Simulation summary

Formula & Symmetry & Theory & Conventional cell volume (Z = 2) [Å³] \\
\hline
monoclinic W$_4$BC & P2/c, No. 13 & PET-MAD-S 1.6 (machine-learned potential) & 152.6 \\